Ni5B2 (Cmmm) | SevenNet-0 (machine-learned potential) | volume of the conventional unit cell 129.7 Å³ | number of formula units Z 2
lead disulfide (C2/c) | r2SCAN+rVV10 | volume of the conventional unit cell 301.9 Å³ | number of formula units Z 4